Within mBEEF, Ru4Sr2Si2AsP (#38) (-1% uniaxial deformation along [010]) is found to have a calculated E_gap of 0.0 eV.
BiBrTe on WSe2 was studied in r2SCAN+rVV10, where its interlayer binding energy per unit area equals 13.98 meV/Å² and its interlayer separation equals 3.663 Å.
Co3Ni2 (R-3m) was studied in r2SCAN, where its volume dependence of the magnetic moment, ∂ln m/∂ln V equals 0.43 and its bulk modulus of elasticity equals 220 GPa.
inverse trirutile WCr2O6 (#136) was studied in r2SCAN+U+rVV10, where its G equals 113 GPa and its tensile modulus equals 292 GPa.
BrF5 (#36) was studied in r2SCAN+rVV10 shifted to the HSE06 gap, where its static refractive index n(0) equals 1.64, its high-frequency relative permittivity equals 2.67, its RI at 589 nm equals 1.66, its static electronic birefringence equals 0.119, its birefringence value (Δn) at λ = 589 nm equals 0.125 and its Abbe coefficient equals 35.
LiF (Fm-3m) was studied in HSE06, where its calculated E_gap equals 11.8 eV. Experiment gives it a band gap of 13.7 eV (single crystal, direct).
AmEuSr2O6 (#14) was studied in r2SCAN, where its Eu atomic magnetic moment μ(Eu) equals 5.93 μB and its Am atomic magnetic moment μ(Am) equals 3.98 μB.
Au2CaSi2 (#139) was studied in r2SCAN, where its ρ(300 K) equals 13 uOhm cm.
SmFeSb3 (Pbcm) was studied in r2SCAN, where its samarium 5d density of states at the Fermi energy per eV per samarium atom equals 0.23, its iron 3d density of states at the Fermi energy per eV per iron atom equals 0.78, its antimony 5s density of states at the Fermi energy per eV per antimony atom equals 0.029 and its antimony 5p density of states at the Fermi energy per eV per antimony atom equals 0.24.
Ni2PdPt2Fe2 (#12) was studied in PBEsol+DMFT, where its largest persistent d-electron local moment in the paramagnet equals 2.563 μB and its maximum equal-time d-shell moment equals 2.798 μB.
Zn5Au2Ir (#139) was studied in LDA, where its DOS within ~0.2 eV of EF equals 0.261 states/eV per atom.
Within r2SCAN+rVV10 shifted to the HSE06 gap, Fr2NaCmCl6 (#225) is found to have an E_onset (direct absorption, α = 10/μm) of 6.54 eV, an α_direct at λ = 589 nm of 0.00 per μm and an ideal solar cell efficiency for a 0.5 μm thick absorber with direct absorption only of 0.0 %.
AlZnPt6 (#123) was studied in r2SCAN, where its density of states at the Fermi level with spin-orbit coupling equals 0.78 per eV per atom and its cohesive energy with SOC equals 5.01 eV atom⁻¹.
Within r2SCAN, Ag2Pd15Ca2 (#166) is found to have a zz component of the Ca electric-field-gradient tensor in its principal axis system of 1.70 ×10²¹ V/m², an EFG asymmetry parameter η at the Ca site of 0.00, a size of the Ca NMR quadrupolar coupling CQ of 1.68 MHz, a Ca NQR frequency ν_NQR (highest line) of 0.360 MHz, a zz component of the Ag electric-field-gradient tensor in its principal axis system of 5.58 ×10²¹ V/m² and an EFG asymmetry parameter η at the Ag site of 0.00.
BiIn3Pd12 (#123) was studied in r2SCAN, where its Bader partial charge averaged over Pd sites equals -0.27 e, its Bader partial charge averaged over In sites equals 0.85 e and its Bader partial charge averaged over Bi sites equals 0.72 e.
NiLa2N (#63) was studied in r2SCAN, where its Bader partial charge averaged over La sites equals 1.42 e, its Bader partial charge averaged over Ni sites equals -1.02 e and its Bader partial charge averaged over N sites equals -1.82 e.
GeSeS (#115) ((2,2) superlattice) was studied in GW (G0W0@HSE06), where its strong-absorption edge at α = 10 × 10⁴ cm⁻¹ equals 4.171 eV, its R at 589 nm equals 20.45 %, its RI at 589 nm equals 2.651, its 589 nm extinction coefficient equals 0.035, its RI at 193 nm equals 3.123 and its 193 nm extinction coefficient equals 1.845.
GaTa2F11 (Ibam) was studied in r2SCAN, where its energy above the convex hull equals 58 meV/atom, its cohesive energy (E_coh) equals 5.22 eV atom⁻¹, its mass density equals 4.50 g cm⁻³ and its E_form (SOC) equals -3.189 eV atom⁻¹.
Within PBEsol, a (100) film of YTe2 (about 11 Å thick, with Se for the outermost Te) is found to have a work function φ of 5.6 eV.
A two-dimensional (2D) nanosheet of PtSSe (#12) (2-layer stack) was studied in HSE06+D3 (remark: doubtful: the k-mesh, or the interpolation on it, may be too coarse), where its energy of cleavage equals 0.4 J/m².
ZrO2 covered by InOs was studied in r2SCAN (remark: a learned potential made the glass), where its work function of the metal surface exposed by separating the interface equals 4.134 eV and its unrelaxed W_sep equals 0.431 J/m².
ZnPt2La2 (#127) was studied in r2SCAN, where its density of states at the Fermi level with spin-orbit coupling equals 0.66 per eV per atom and its cohesive energy with SOC equals 4.87 eV atom⁻¹.
Within HSE06, ZrNiF6 (#225) is found to have a highest Ni on-site moment magnitude within atom-centered spheres of 1.78 μB.
RuCo2PtAl4 (P4/mmm) was studied in MVS, where its DOS within ~0.4 eV of EF equals 0.371 states/eV per atom.